Calculated properties

BaLa3Mn4O10 (Cc, #9) by r2SCAN+U => mean Bader charge (Ba) 1.54 e, mean Bader charge (La) 2.11 e, mean Bader charge (Mn) 1.52 e, mean Bader charge (O) -1.39 e